r2SCAN+rVV10 run on ZnAg₃ (Fm3̄m), no spin finished: density = 9.97 g/cm³, cohesive energy = 2.78 eV/atom, states at Fermi level = 0.27 per eV per atom
r2SCAN + spin-orbit coupling run on Sc2CoPdC (P4/mmm) finished: orbital moments (spins along c, Co) = 0.048 μB
HSE06 run on Ti4ZrC4 (I4/m) finished: formation energy = -1.0 eV per atom
r²SCAN run on YbNbB₂O₆ (R3̄) finished: absorption of a small sphere in water (400 to 700 nm) = 1.2 μm²/μm³, absorption of a small sphere in water (700 to 1350 nm) = 1.5 μm²/μm³
r2SCAN+rVV10 run on Ag₂SiTe₃ (Cmc2₁) finished: mean Bader charge (Ag) = 0.15 e, mean Bader charge (Si) = 0.86 e, mean Bader charge (Te) = -0.38 e
HSE06+D3 run on bismuth silicon oxide (I23) finished: formation energy = -1.4 eV per atom
r2SCAN+rVV10 run on SrBaSb₂ (P6̄2m) finished: elastic constant (C11) = 54.9 GPa, elastic constant (C12) = 26.1 GPa, elastic constant (C13) = 21.8 GPa, elastic constant (C33) = 54.4 GPa, elastic constant (C44) = 22.5 GPa
r2SCAN+rVV10 with HSE06 band edges run on F4̄3m CdTe(111)B/P3̄m1 CaMg₂N₂(0001) finished: valence offset (film less substrate) = -0.652 eV, conduction offset (film less substrate) = -2.67 eV
r2SCAN+rVV10 with HSE06 band edges run on ZnMgSe₂ (Cm), Se_Zn defect, site 2a at 0.75 0 0.25, in the growth that favours it most (remark: further charges may be stable) finished: formation energy with Fermi level at valence band top (charge +2) = 0.73 eV, formation energy with Fermi level at valence band top (charge +1) = 1.05 eV, formation energy with Fermi level at valence band top (charge 0) = 1.89 eV, formation energy with Fermi level at valence band top (charge -1) = 3.88 eV, formation energy with Fermi level at valence band top (charge -2) = 5.83 eV
r2SCAN+rVV10 run on UAgBr₆ (P3̄1m) finished: mean Bader basin volume (Ag) = 19.4 Å³, mean Bader basin volume (U) = 18.3 Å³, mean Bader basin volume (Br) = 36.8 Å³
HSE06 run on Sn₂Se₂S (Immm) finished: calculated band gap = 0.0 eV
r2SCAN+rVV10 run on F4̄3m CdTe(110)/I4̄2d CuInSe₂(110) finished: work of separation = 0.333 J/m², shortest distance across = 2.72 Å, interface dipole = -0.371 eV
r2SCAN with HSE06 band edges run on M'-yttrium tantalate (P2/c), Ti_Ta defect (remark: further charges may be stable) finished: transition level above valence band (-1/-2) = 5.31 eV, transition level below conduction band (-1/-2) = 0.37 eV
r²SCAN run on SrRhSbO6 (P312) finished: Neel temperature = 80 K, mean field temperature = 119 K, Curie Weiss temperature = 103 K, magnon bandwidth = 45 meV, fastest magnon speed = 4.5 km/s, slowest magnon speed = 1.6 km/s
r²SCAN run on Au₂Sb (Cmcm) finished: plasma frequency = 6.70 eV, rms Fermi velocity = 9.54 ×10⁵ m/s, resistivity times mean free path = 10.9 ×10⁻¹⁶ Ω m², lowest plasma frequency = 6.16 eV, highest plasma frequency = 7.06 eV, resistivity times mean free path along best axis = 9.60 ×10⁻¹⁶ Ω m²
r2SCAN+rVV10 with HSE06 band edges run on P3₁21 BeF₂(101̄1)/F4̄3m AlAs(110) finished: valence offset (film less substrate) = -6.40 eV, conduction offset (film less substrate) = 2.68 eV
r2SCAN+rVV10 run on NaSbTeO₆ (P4₂nm) finished: volume = 12 Å³ per atom
r²SCAN run on SnInPt₄Ba₂ (P3̄m1) finished: volume = 26 Å³ per atom
r²SCAN run on BiZr₄Sb (I4mm) finished: width of hyperbolic range = 0.00 eV, mean interband ε2 from 800 to 2500 nm = 32
r2SCAN with HSE06 band edges run on InCuSrS₃ (P2₁/m), F_S defect, site 2e at 0.56 0.25 0.84 finished: unpaired electrons (charge +1) = 0.00, unpaired electrons (charge 0) = 1, unpaired electrons (charge -1) = 0.00, unpaired electrons (charge -3) = 0.00
r2SCAN+rVV10 run on P6₃/mmc Cd(0001)/Cmcm AgCuS(001) finished: shortest distance across = 2.74 Å, interface dipole = -1.35 eV
PET-OMAD-S (machine-learned potential) run on MgCd2O3 (P-3m1) finished: volume = 12 Å³ per atom
r²SCAN run on PtSrLi₄(100) surface (Pmma) finished: work function = 2.8 eV
r²SCAN run on Pd₂Mg₃Sc (Fd3̄m) finished: absorption of a small sphere in water (400 to 700 nm) = 18 μm²/μm³, absorption of a small sphere in water (700 to 1350 nm) = 5.2 μm²/μm³